We ran DFT (PBEsol) on SnHfPb2O6 in R3, No. 146 and found that its hole mass (harmonic mean over directions) is 0.904 m_e, its shear modulus (Hill average) is 22.42 GPa, its Young's modulus (Hill average) is 56.08 GPa, its elastic constant C11 is 152.7 GPa and its elastic constant C12 is 63.34 GPa.

We ran DFT-LDA on In2RbCsO2 in Cm, No. 8 and found that its hole mass (harmonic mean over directions) is 0.950 m_e, its shear modulus (Hill average) is 15.76 GPa, its Young's modulus (Hill average) is 40.12 GPa, its Poisson's ratio (Hill average) is 0.273 and its longitudinal speed of sound in a polycrystal is 3.044 km/s.

When SrCd2S3 in Immm, No. 71 is calculated with DFT (PBEsol), the hole mass (harmonic mean over directions) is 0.444 m_e, the shear modulus (Hill average) is 30.11 GPa, the Young's modulus (Hill average) is 78.78 GPa, the Poisson's ratio (Hill average) is 0.308 and the longitudinal speed of sound in a polycrystal is 4.585 km/s.

We ran r2SCAN meta-GGA on Zn2SnSiSb2P2 in P1 and found that its hole mass (harmonic mean over directions) is 0.179 m_e, its highest zone-centre vibration of the computed cell is 436.3 cm⁻¹ and its energy of mixing from Zn2SnSiP4 and Zn2SnSiSb4 in the I-4 structure is 32.85 meV/atom.

When Pt2SnZrSe8 in C2/m, No. 12 is calculated with r2SCAN+rVV10, the hole mass (harmonic mean over directions) is 0.482 m_e and the energy relative to the P2/m order is -17.00 meV/atom.

When ScLuSe2O6F2 in Pm, No. 6 is calculated with mTASK (remark: doubtful), the hole mass (harmonic mean over directions) is 2.236 m_e.

We ran OFR2 on spinel CdAl2O4 in Fd-3m (at 4 GPa) (remark: doubtful) and found that its hole mass (harmonic mean over directions) is 0.740 m_e.

When MgHg2Zn3Te6 in P3m1 is calculated with vdW-DF3-opt1 (remark: doubtful: the gap is so narrow that the bands may be inverted), the hole mass (harmonic mean over directions) is 0.092 m_e.

When AgGa3AsPSe2 in P2 (P2 order) is calculated with r2SCAN meta-GGA, the hole mass (harmonic mean over directions) is 0.226 m_e and the energy relative to the Pmm2 order is -1.676 meV/atom.

When CuAu-type copper indium sulfide is calculated with r2SCAN meta-GGA, the hole mass (harmonic mean over directions) is 0.235 m_e, the shear modulus (Hill average) is 27.40 GPa, the Young's modulus (Hill average) is 73.20 GPa, the elastic constant C11 is 125.5 GPa and the elastic constant C12 is 38.24 GPa. Experimentally, CuInS2 (roquesite, I-42d) has a hole mass of 1.3 m_e (Hall effect).

We ran DFT (PBEsol) on InAl5As5Sb in Cm (on the lattice of InAl5P5Sb) and found that its hole mass (harmonic mean over directions) is 0.235 m_e.

When SbNO in I212121, No. 24 (-4.5% uniaxial deformation along [001], cell otherwise fixed) is calculated with DFT-LDA, the hole mass (harmonic mean over directions) is 1.786 m_e, the energy relative to the unstrained cell is 2.891 meV/atom and the uniaxial stress, positive in tension is -1.074 GPa.